First-principles data

- CrBe3LiS5 (P3m1): DFT-PBE theoretical density 2.73 g/cc, decomposition energy (negative if stable) 14 meV atom⁻¹, E_coh per atom 4.26 eV per atom
- CrNa2Cl4 (P21/c): r2SCAN+U+rVV10 theoretical density 2.59 g/cc, decomposition energy (negative if stable) 4 meV atom⁻¹
- SrIBr (P3m1): r2SCAN+rVV10 theoretical density 4.01 g/cc, decomposition energy (negative if stable) 41 meV atom⁻¹, E_coh per atom 3.77 eV per atom
- Mn5Be2P (I4/mcm): DFT (r2SCAN) theoretical density 5.74 g/cc, decomposition energy (negative if stable) 71 meV atom⁻¹, E_coh per atom 3.62 eV per atom, electronic density of states at the Fermi level N(EF) 0.32 per eV per atom
- AuSb8Te (R-3m): DFT (r2SCAN) theoretical density 7.59 g/cc, decomposition energy (negative if stable) 74 meV atom⁻¹, E_coh per atom 2.57 eV per atom, electronic density of states at the Fermi level N(EF) 0.56 per eV per atom
- AlMgTlF6 (Imma): DFT-PBE theoretical density 4.70 g/cc, decomposition energy (negative if stable) -23 meV atom⁻¹, E_coh per atom 4.72 eV per atom
- Cs5Au3TeO3 (P-3m1): DFT (r2SCAN) theoretical density 5.78 g/cc, decomposition energy (negative if stable) 95 meV atom⁻¹, E_coh per atom 3.00 eV per atom
- ScAlO3 (P63cm): DFT (r2SCAN) theoretical density 3.89 g/cc, E_coh per atom 6.80 eV per atom [measured: ScAlO3 (perovskite, Pnma): density 4.28 g/cm³]
- Bi2Na4O5 (P-3m1): DFT (r2SCAN) theoretical density 5.26 g/cc, decomposition energy (negative if stable) 155 meV atom⁻¹, E_coh per atom 3.48 eV per atom
- CdCl2-type MnCl2: r2SCAN+U+rVV10 theoretical density 3.05 g/cc, decomposition energy (negative if stable) -522 meV atom⁻¹ [measured: density 2.98 g/cm³ (scacchite, specific gravity)]
- LiVO2F2 (P21): r2SCAN+U theoretical density 3.40 g/cc, decomposition energy (negative if stable) 27 meV atom⁻¹
- PdLi2Cl4 (C2/m): DFT (r2SCAN) theoretical density 3.05 g/cc, decomposition energy (negative if stable) 30 meV atom⁻¹, E_coh per atom 3.22 eV per atom
- TiLiTe2 (P-3m1): DFT-PBEsol theoretical density 5.774 g/cc, mean distance to the closest neighbouring atom 2.800 Å, cell parameter a 3.869 Å, unit-cell parameter c 6.879 Å, average of the 6 shortest interatomic distances from the Te site 2.819 Å
- GdRb3F6 (P21/c): r2SCAN+rVV10 theoretical density 4.23 g/cc, E_coh per atom 4.75 eV per atom
- Mo2SrO7 (Pccm): DFT (r2SCAN) theoretical density 3.40 g/cc, E_coh per atom 5.72 eV per atom
- Al3NiCu (P3m1): DFT-PBEsol theoretical density 4.840 g/cc, mean distance to the closest neighbouring atom 2.424 Å, cell parameter a 4.061 Å, unit-cell parameter c 4.881 Å, average of the 11 shortest interatomic distances from the Cu site 2.573 Å